Computed values

La2Au3Ga6 [P-62m] was studied in DFT (r2SCAN), where its intensity reflection coefficient at 450 nm equals 54 %, its intensity reflection coefficient at 550 nm equals 53 %, its intensity reflection coefficient at 633 nm equals 55 % and its intensity reflection coefficient at 650 nm equals 54 %.
Within DFT (r2SCAN), Sc2Mg2InGa [P-6m2] is found to have an intensity reflection coefficient at 450 nm of 43 %, an intensity reflection coefficient at 550 nm of 42 %, an intensity reflection coefficient at 633 nm of 53 % and an intensity reflection coefficient at 650 nm of 55 %.
Within r2SCAN+SOC, Ba$_6$MgHg [I4/mmm] is found to have an electronic density of states near the Fermi level (within about 0.2 eV) of 1.220 states/eV per atom.
Rb$_3$Pm$_3$PaS$_8$ [R$\bar{3}$m] was studied in r2SCAN+rVV10, where its E$_{form}$ equals -2.09 eV per atom.
Within r2SCAN with HSE06 band edges, antisite Zr on the Cu sublattice in KCuZrSe$_3$ [Cmcm] (at the defect's most favorable μ limit) is found to have an E$_{form}$ at the VBM (q = +3) of -0.63 eV and an E$_{form}$ at the VBM (q = +1) of 1.07 eV.
Within r2SCAN+U, Ni7Mn23O40 [P-1] is found to have a rigidity modulus of 56 GPa and an E-modulus of 151 GPa.
Ca$_2$P [Fm$\bar{3}$m] was studied in r2SCAN+rVV10, where its cell volume per atom equals 26.1 Å^3/atom.
MgB$_9$N [R$\bar{3}$m] was studied in r2SCAN with spin–orbit coupling, where its intrinsic thermopower at 900 K with a scattering rate proportional to the density of states equals -745 μV K⁻¹.
Sr$_4$Zr$_3$O$_{10}$ [I4/mmm] was studied in DFT (r2SCAN) (remark: has imaginary modes), where its electronic dielectric constant equals 4.05, its optical index n equals 2.01, its optical birefringence equals 0.010, its below-bandgap Fresnel reflectance equals 0.113, its α$_{el}$ equals 30.2 Å³ per formula unit and its frequency of the highest polar LO mode equals 754 1/cm.
Ba$_3$InS$_4$Cl [I4/mcm] was studied in r2SCAN+rVV10, where its square root of the per-axis mean-square displacement (MSD) of Ba at 0 K equals 0.042 Å, its square root of the per-axis mean-square displacement (MSD) of In at 0 K equals 0.039 Å, its square root of the per-axis mean-square displacement (MSD) of S at 0 K equals 0.059 Å and its square root of the per-axis mean-square displacement (MSD) of Cl at 0 K equals 0.066 Å.
tetragonal Ba$_2$Nb$_5$O$_9$(001)/tetragonal ZnGa$_2$Te$_4$(100) was studied in r2SCAN+rVV10 (remark: this method failed a lab check: work of separation), where its work of separation equals 0.894 J m⁻².
SrIrSi [P4/nmm] was studied in r2SCAN+rVV10, where its bulk modulus equals 45 GPa.